Simulation summary

Within r²SCAN, a neutral O vacancy (next to 2 Mg and 4 Zn) in MgZn3O4 in I4/mmm (40-atom cell) is found to have a mean outward shift of the defect site's first shell of neighbours of -0.055 Å and a largest shift of a host atom of 0.134 Å.
trigonal Ga₃B₃As₄Bi₂ in P3m1 (+4.5% uniaxial strain along [11-20]) was studied in r²SCAN (remark: doubtful: the result may have an error that comes from the set-up or the analysis), where its longest distance from Ga to its first shell of neighbours equals 2.454 Å.
Within MACE-MPA-0 (machine-learned potential), a neutral Si vacancy (site 2 of 3) in Zr2CoPt3Si4 in P-4m2 (40-atom cell, from the pure elements) is found to have a formation energy of 0.87 eV.
La2ZnCrO6 in P-1 was studied in r2SCAN+U, where its mean Bader charge (La) equals 2.16 e, its mean Bader charge (Zn) equals 1.38 e, its mean Bader charge (Cr) equals 2.06 e and its mean Bader charge (O) equals -1.29 e.
Within r²SCAN, Li2BaCd2Ge2 in R-3m (remark: metallic, and in good metals electrons carry most of the heat) is found to have a bulk over shear modulus of 1.42, a longitudinal sound speed of 3.83 km/s, a transverse sound speed of 2.31 km/s, a mean sound speed of 2.56 km/s, a Debye temperature of 268 K and a minimum lattice thermal conductivity of 0.58 W/(m K).
monoclinic YClBr₂ in C2/m was studied in r2SCAN+D3(BJ)-ATM+SOC (remark: doubtful), where its mean electron effective mass equals 1.36 electron masses.
tetragonal Cu₆HfSi₂ in P4/mmm was studied in r²SCAN, where its wavelength (dip in reflectance) equals 540 nm and its reflectance (dip in reflectance) equals 47 %.
RbUPuO6 in C2/m was studied in r2SCAN+U, where its energy above hull equals 107 meV/atom and its density equals 6.36 g/cm³.
Within r2SCAN+D3(BJ), tetragonal AgH₄WNSe₄ in I-4 is found to have a volume of 18.2 Å³ per atom.
Neodymium on the barium site (Nd_Ba) in orthorhombic Ba₂BN₂F in Pnma (site 4c at 0.03 0.25 0.17, in the growth that favours it most) was studied in r2SCAN with HSE06 band edges, where its formation energy with Fermi level in mid gap equals -0.42 eV.
tetragonal In₄BiTe₃ in I4/mmm was studied in r2SCAN+rVV10, where its unscreened plasma energy of free electrons equals 6.05 eV, its least unscreened plasma energy over polarisations equals 5.85 eV, its lowest plasmon equals 14.02 eV, its sunlight absorbed by an opaque piece equals 40 %, its daylight through a 10 nm film equals 20 % and its width of hyperbolic range equals 0.00 eV.
Nitrogen on the oxygen site (N_O) in hexagonal lithium peroxide in P6₃/mmc was studied in r2SCAN with HSE06 band edges, where its emission width at 300 K (hole capture at charge -1) equals 0.85 eV.
Hf₅Si₃(0001) on a SrF₂(111) substrate was studied in r2SCAN+rVV10 (remark: this method failed a lab check: work of separation), where its work of separation equals 0.94 J/m².
Within HSE, K2Cr3Cl2F6 in P21/c is found to have an electronic permittivity of 2.48, a refractive index of 1.58, a birefringence of 0.095, a reflectance below the gap of 0.050 and an electronic polarisability of 18.1 Å³ per formula unit.
KF(100)/B₆O(01-12) was studied in r2SCAN+rVV10 with HSE06 band edges, where its valence offset (film less substrate) equals -4.96 eV and its conduction offset (film less substrate) equals 0.634 eV.
cubic Tc₂WSc in Fm-3m was studied in r²SCAN, where its shear modulus equals 91 GPa and its Young's modulus equals 240 GPa.
Within r2SCAN+rVV10, Y4ZrSb5 in I4/m is found to have a field gradient Vzz (Y) of 1.17 ×10²¹ V/m², a field gradient's asymmetry (Y) of 0.35, a field gradient Vzz (Zr) of 3.58 ×10²¹ V/m², a field gradient's asymmetry (Zr) of 0.00, a quadrupole coupling size (Zr) of 15.2 MHz and a highest NQR line (Zr) of 4.57 MHz.
Aluminum on the zinc site adjacent to hydrogen in an interstitial position (Al_Zn–Hᵢ) in cubic zinc telluride was studied in HSE, where its net spin moment (charge +2) equals 0 μB and its net spin moment (charge 0) equals 0 μB.
Si–H glass (51 at.% Si and 49 at.% H, ρ = 1.882 g/cm³) was studied in r2SCAN with HSE06's shift (remark: a learned potential made the glass; this method failed a lab check: refractive index), where its refractive index at 633 nm equals 2.979.
Within r²SCAN, orthorhombic CrBON in Pmc2₁ (at 600 K) is found to have a lattice thermal conductivity (a) of 18 W/(m K), a lattice thermal conductivity (b) of 7.3 W/(m K) and a lattice thermal conductivity (c) of 7.8 W/(m K).
tetragonal NiMg₁₄CuO₁₆ in P4/mmm was studied in r2SCAN+U shifted to the HSE06 gap, where its refractive index at long wavelengths equals 1.75, its electronic permittivity equals 3.06, its refractive index at 589 nm equals 1.80, its birefringence at long wavelengths equals 0.160, its birefringence at 589 nm equals 0.248 and its Abbe number equals 14.
Ba2LaTaO6 in R-3 (-1% biaxial strain in the (0001) plane) was studied in GGA-PBEsol, where its energy relative to the unstrained cell equals 2.206 meV/atom and its mean in-plane stress, positive in tension equals -2.210 GPa.
orthorhombic PdLa₃Si₃ in Imm2 was studied in r²SCAN, where its states at the Fermi level equals 0.52 per eV per atom.
the cubic Al₂Tm (100) surface in Fd-3m (outermost layer half a layer of Tm, subsurface 2 Al) was studied in r²SCAN, where its work function equals 3.41 eV.
RbK2GdV2O8 in P-3m1 was studied in r²SCAN, where its gap slope with pressure equals 6.7 meV/GPa, its calculated gap slope with log volume equals -0.32 eV, its calculated least direct gap slope with log volume equals 0.09 eV, its log moment slope with log volume equals 0.01 and its hydrostatic bulk modulus equals 47.8 GPa.
triclinic Mg₂Ba₁₃ in P-1 was studied in r²SCAN, where its bulk modulus equals 9 GPa.
Within isotropic Eliashberg theory in r2SCAN, KBaCu in P-3m1 (spin-orbit: if heavy) is found to have a superconducting temperature by isotropic Eliashberg theory in r2SCAN, with any correction for spin-orbit coupling of 0.0 K.
orthorhombic AlPtCa in Pnma was studied in r²SCAN, where its colour CIELAB (L*) equals 77, its colour CIELAB (a*) equals 3, its colour CIELAB (b*) equals 3 and its colour CIELAB (C*) equals 4.
Within r2SCAN+U, orthorhombic Ni₁₁Zn₂O₁₃ in Immm is found to have a bulk modulus of 209 GPa.
Within HSE, rhombohedral BiInKCs in R3m (at 1 GPa) is found to have a mean electron effective mass of 0.40 electron masses.
Nd2ONBr in P3m1 was studied in r²SCAN (remark: 4f levels left out), where its energy above hull equals 0.0 meV/atom and its density equals 6.31 g/cm³.
Hydrogen on the oxygen site (H_O) (site 3 of 4) in orthorhombic lanthanum tantalate (1 in 16) was studied in r²SCAN, where its calculated widest gap near the Fermi level equals 3.489 eV and its calculated gap between filled and empty levels equals 0.000 eV.